DFT results

Within r2SCAN+rVV10, ordered Cs0.8Rb0.2I (No. 139) is found to have a heat of formation of -1.7 eV per atom.
Within PBE0, Al on Mg's site next to B on Mg's site in MgO (Fm-3m) (remark: Al_Mg–B_Mg can rearrange into a lower defect) is found to have a pairing energy for Al(Mg)⁺ + B(Mg)⁺ → (Al(Mg)-B(Mg))²⁺ (energy cost of separating the pair) of -0.01 eV and a pairing energy for Al(Mg)⁺ + B(Mg)⁰ → (Al(Mg)-B(Mg))⁺ (energy cost of separating the pair) of 0.25 eV.